Computed values

Calculations on CoBTe3 (R-3) with r²SCAN+rVV10 yield a ΔEf of 0.0 eV atom⁻¹. Calculations on Zn₂Be₂SeTe₃ (#8) with HSE (remark: doubtful: it includes the strain energy of another functional's geometry) yield a ΔEf of -0.6 eV atom⁻¹. With rVV10, we obtain for Ga₂In₂SSe₃ (#160) a ΔEf of -0.5 eV atom⁻¹. Calculations on Tc₃Ca₆O₁₄ (#143) with r²SCAN yield a ΔEf of -2.5 eV atom⁻¹. With r²SCAN, we obtain for CaSi₂B₂O₈ (#62) a ΔEf of -3.0 eV atom⁻¹. Calculations on AgTa (#123) with GGA-PBEsol yield a ΔEf of 0.3 eV atom⁻¹. Calculations on Ag3Zn4 (Immm) with r²SCAN yield a ΔEf of 0.0 eV atom⁻¹. Calculations on Zn₅MgBaP₂ (#123) with MACE-MPA-0 (machine-learned potential) yield a ΔEf of -0.3 eV atom⁻¹.